DFT results

When C20H20AsF6O4S12 [P-1, no. 2] is calculated with r2SCAN+rVV10, the plasma frequency ωp is 0.60 eV, the Fermi-surface rms average of vF is 1.51 ×10⁵ m/s, the figure of merit ρ0λ is 223 ×10⁻¹⁶ Ω m², the lowest free-carrier plasma energy is 0.02 eV, the maximum Drude plasma frequency is 0.99 eV and the resistivity × MFP along the best axis is 83.0 ×10⁻¹⁶ Ω m².
When LaFeNi2 [R-3m, no. 166] is calculated with r2SCAN, the plasma frequency ωp is 2.31 eV, the Fermi-surface rms average of vF is 2.24 ×10⁵ m/s, the figure of merit ρ0λ is 22.7 ×10⁻¹⁶ Ω m², the lowest free-carrier plasma energy is 1.35 eV, the maximum Drude plasma frequency is 2.66 eV and the resistivity × MFP along the best axis is 17.4 ×10⁻¹⁶ Ω m².
When Ag2Nb3TeS6 [Amm2, no. 38] is calculated with r2SCAN, the plasma frequency ωp is 2.07 eV, the Fermi-surface rms average of vF is 3.06 ×10⁵ m/s, the figure of merit ρ0λ is 36.4 ×10⁻¹⁶ Ω m², the lowest free-carrier plasma energy is 1.74 eV, the maximum Drude plasma frequency is 2.22 eV and the resistivity × MFP along the best axis is 31.6 ×10⁻¹⁶ Ω m².
When ScPd5S [P4/mmm, no. 123] is calculated with r2SCAN, the plasma frequency ωp is 2.81 eV, the Fermi-surface rms average of vF is 2.82 ×10⁵ m/s, the figure of merit ρ0λ is 20.5 ×10⁻¹⁶ Ω m², the lowest free-carrier plasma energy is 2.66 eV, the maximum Drude plasma frequency is 3.08 eV and the resistivity × MFP along the best axis is 20.1 ×10⁻¹⁶ Ω m².
We ran r2SCAN on SrPd6Ag6 [Immm] and found that its plasma frequency ωp is 4.54 eV, its Fermi-surface rms average of vF is 6.53 ×10⁵ m/s, its figure of merit ρ0λ is 16.3 ×10⁻¹⁶ Ω m², its lowest free-carrier plasma energy is 4.25 eV, its maximum Drude plasma frequency is 4.78 eV and its resistivity × MFP along the best axis is 14.4 ×10⁻¹⁶ Ω m².
We ran r2SCAN on Cs2LaU3O12 [R-3m, no. 166] and found that its plasma frequency ωp is 0.78 eV, its Fermi-surface rms average of vF is 1.04 ×10⁵ m/s, its figure of merit ρ0λ is 90.5 ×10⁻¹⁶ Ω m², its lowest free-carrier plasma energy is 0.77 eV, its maximum Drude plasma frequency is 0.80 eV and its resistivity × MFP along the best axis is 78.0 ×10⁻¹⁶ Ω m².
When Sr2AgIn2 [Amm2] is calculated with r2SCAN, the plasma frequency ωp is 4.33 eV, the Fermi-surface rms average of vF is 6.89 ×10⁵ m/s, the figure of merit ρ0λ is 19.0 ×10⁻¹⁶ Ω m², the lowest free-carrier plasma energy is 2.69 eV, the maximum Drude plasma frequency is 5.32 eV and the resistivity × MFP along the best axis is 14.0 ×10⁻¹⁶ Ω m².
When ScZrCoPt [F-43m] is calculated with r2SCAN, the plasma frequency ωp is 2.44 eV, the Fermi-surface rms average of vF is 2.52 ×10⁵ m/s and the figure of merit ρ0λ is 24.0 ×10⁻¹⁶ Ω m².